GFN1-xTB (tight binding) run on Pb₆CdZnSe₈ (space group P2/m) finished: unit cell volume (16 atoms) = 405.9 Å³, volume per atom = 25.37 Å³